Computed values

[optB86b-vdW] 3R-tantalum carbosulfide: sliding energy barrier = 1.67 meV/Å², interlayer sliding barrier (at the harder gap if there are two) = 1.67 meV/Å²